Computed values

HSE run on TiSrO3 in R-3c, titanium vacancy (V_Ti) (remark: further charges may be stable; By its imaginary polar vibration the perfect crystal would distort at 0 K, and these numbers are for the undistorted form) finished: transition level above valence band (+2/0) = 1.14 eV, transition level below conduction band (+2/0) = 2.27 eV, transition level above valence band (0/-4) = 1.19 eV, transition level below conduction band (0/-4) = 2.21 eV